Simulation summary

Cs2ScCl5 (#123) by BLYP → cell volume 324.2 Å³, number of atoms in the cell 8